Calculated properties

r²SCAN+D3(BJ) predicts that tetragonal Bi4Ge3O12 [I4/mmm] (ε_[110] = +4.5%, uniaxial) has a median optical transition energy E_med of 6.966 eV, an energy difference ΔE with respect to the unstrained lattice of 15.33 meV/atom and a uniaxial stress (+ tensile, − compressive) of 9.221 GPa.
r²SCAN predicts that orthorhombic AgH2OCl [Pmma] ((001) plane strained biaxially by -1%) has a median optical transition energy E_med of 9.267 eV, an energy difference ΔE with respect to the unstrained lattice of 0.356 meV/atom and an average in-plane stress (σxx + σyy)/2 (tensile > 0) of -0.298 GPa.
PBEsol0 gives orthorhombic LaAgO3 [Ama2] a median optical transition energy E_med of 7.428 eV.
TASK gives tetragonal ordered Sr0.5Ca0.5Se2 [P4/nbm] (fixed SrCaTe4 cell) a median optical transition energy E_med of 6.491 eV.
SCAN predicts that BaHfP2O8 [P-3m1] has a median optical transition energy E_med of 11.94 eV.
SCAN+rVV10 gives tetragonal CaZrNb2O8 [I-4m2] a median optical transition energy E_med of 8.187 eV.
HSE06+BSE predicts that monoclinic Be3ZnS3Te [Pm] has a median optical transition energy E_med of 6.056 eV.
r²SCAN predicts that tetragonal K2Na2SSe [P4mm] has a median optical transition energy E_med of 6.343 eV.
r²SCAN+D3(BJ) predicts that tetragonal PICl6 [P-421m] has a median optical transition energy E_med of 8.354 eV.
r²SCAN predicts that tetragonal Ca5Bi2O2 [P4/mmm] ((001) plane strained biaxially by +1.2%) has a median optical transition energy E_med of 4.086 eV, an energy difference ΔE with respect to the unstrained lattice of 2.556 meV/atom and an average in-plane stress (σxx + σyy)/2 (tensile > 0) of 1.528 GPa.
HSE06+BSE predicts that cubic TlHgF3 [Pm-3m] has a median optical transition energy E_med of 6.973 eV.
r²SCAN predicts that orthorhombic In4GaB2P7 [Imm2] ((010) plane strained biaxially by +3%) has a median optical transition energy E_med of 4.256 eV, an energy difference ΔE with respect to the unstrained lattice of 16.66 meV/atom and an average in-plane stress (σxx + σyy)/2 (tensile > 0) of 4.300 GPa.